K₂CeU₂S₆ (space group C2/m) by r2SCAN+rVV10 => spin polarisation of current 100 %
TiGa₇ (space group Fm-3m), +1% biaxial strain in the (001) plane, other dimensions held by HSE06 => density of states within about 0.2 eV of the Fermi level 0.498 states/eV per atom, energy relative to the unstrained cell 1.744 meV/atom, mean in-plane stress, positive in tension 1.565 GPa